DFT (r2SCAN) predicts that Y4RhBi (P21/m) has an E_hull of 63 meV atom⁻¹, an E_coh per atom of 4.71 eV/atom, a total DOS at the Fermi energy of 0.72 per eV per atom, a γ_bare of 10.20 mJ/(mol K²), a density of 6.54 g cm⁻³ and a formation energy with SOC of -0.665 eV/atom.
DFT (r2SCAN) gives Hf2Al3 (P4/m) an E_hull of 57 meV atom⁻¹, an E_coh per atom of 5.14 eV/atom, a total DOS at the Fermi energy of 0.47 per eV per atom, a γ_bare of 5.55 mJ/(mol K²), a density of 8.08 g cm⁻³ and a formation energy with SOC of -0.443 eV/atom. When Hf2Al3 (Fdd2) is measured, the density is 8.036 g/cm³ (X-ray).
DFT (r2SCAN) predicts that Pd14CuAg (Amm2) has an E_hull of 24 meV atom⁻¹, an E_coh per atom of 4.01 eV/atom, a total DOS at the Fermi energy of 1.07 per eV per atom, a γ_bare of 40.2 mJ/(mol K²) and a density of 11.55 g cm⁻³.
DFT (r2SCAN) predicts that Y4ZnSe2S (P2/m) has an E_hull of 24 meV atom⁻¹, an E_coh per atom of 4.92 eV/atom, a total DOS at the Fermi energy of 0.33 per eV per atom, a γ_bare of 6.24 mJ/(mol K²) and a density of 5.37 g cm⁻³.
DFT (r2SCAN) gives La8Ru3Rh2 (C2/m) an E_hull of 49 meV atom⁻¹, an E_coh per atom of 5.13 eV/atom, a total DOS at the Fermi energy of 0.33 per eV per atom, a γ_bare of 10.0 mJ/(mol K²) and a density of 6.91 g cm⁻³.
r2SCAN+rVV10 predicts that Y6BiSb3Se2 (C2/m) has an E_hull of 13 meV atom⁻¹, an E_coh per atom of 5.11 eV/atom, a total DOS at the Fermi energy of 0.30 per eV per atom, a γ_bare of 8.5 mJ/(mol K²), a density of 6.28 g cm⁻³ and a formation energy with SOC of -1.570 eV/atom.
DFT (r2SCAN) gives Sc2PdCu2 (P4/mbm) an E_hull of 97 meV atom⁻¹, an E_coh per atom of 4.40 eV/atom, a total DOS at the Fermi energy of 0.76 per eV per atom, a γ_bare of 8.90 mJ/(mol K²) and a density of 6.50 g cm⁻³.
DFT (r2SCAN) gives Sc2Ir3Ga (P63/mmc) an E_hull of 48 meV atom⁻¹, an E_coh per atom of 6.28 eV/atom, a total DOS at the Fermi energy of 0.43 per eV per atom, a γ_bare of 6.12 mJ/(mol K²), a density of 12.45 g cm⁻³ and a formation energy with SOC of -0.904 eV/atom.
DFT (r2SCAN) gives Sc4Pt3 (R-3) an E_hull of 59 meV atom⁻¹, an E_coh per atom of 5.88 eV/atom, a total DOS at the Fermi energy of 0.67 per eV per atom, a γ_bare of 11.13 mJ/(mol K²), a density of 9.68 g cm⁻³ and a formation energy with SOC of -1.128 eV/atom.
DFT (r2SCAN) gives SrCo2P4 (I4/mmm) an E_hull of 57 meV atom⁻¹, an E_coh per atom of 4.22 eV/atom, a total DOS at the Fermi energy of 0.44 per eV per atom, a γ_bare of 7.28 mJ/(mol K²) and a density of 4.74 g cm⁻³.
DFT (r2SCAN) gives Y2Al3 (Immm) an E_hull of 71 meV atom⁻¹, an E_coh per atom of 4.27 eV/atom, a total DOS at the Fermi energy of 0.58 per eV per atom, a γ_bare of 6.90 mJ/(mol K²) and a density of 3.77 g cm⁻³.
DFT (r2SCAN) gives Ca3Cu4Si4 (Immm) an E_hull of 74 meV atom⁻¹, an E_coh per atom of 4.05 eV/atom, a total DOS at the Fermi energy of 0.45 per eV per atom, a γ_bare of 11.7 mJ/(mol K²) and a density of 4.27 g cm⁻³.
r2SCAN+rVV10 predicts that Ce4AsP3 (Pmmm) has an E_hull of 4 meV atom⁻¹, an E_coh per atom of 5.61 eV/atom, a total DOS at the Fermi energy of 1.15 per eV per atom, a γ_bare of 21.68 mJ/(mol K²) and a density of 5.78 g cm⁻³.
DFT (r2SCAN) predicts that La5Mg24 (I-43m) has an E_hull of 67 meV atom⁻¹, an E_coh per atom of 2.15 eV/atom, a total DOS at the Fermi energy of 0.73 per eV per atom, a γ_bare of 49.9 mJ/(mol K²) and a density of 2.80 g cm⁻³.
DFT (r2SCAN) predicts that RhPtCu6 (P4/mmm) has an E_hull of 31 meV atom⁻¹, an E_coh per atom of 4.37 eV/atom, a total DOS at the Fermi energy of 0.66 per eV per atom, a γ_bare of 12.56 mJ/(mol K²), a density of 11.45 g cm⁻³ and a formation energy with SOC of -0.050 eV/atom.
DFT (r2SCAN) predicts that ZrZnInAl (Pmmm) has an E_hull of 31 meV atom⁻¹, an E_coh per atom of 3.70 eV/atom, a total DOS at the Fermi energy of 0.24 per eV per atom, a γ_bare of 2.24 mJ/(mol K²) and a density of 6.76 g cm⁻³.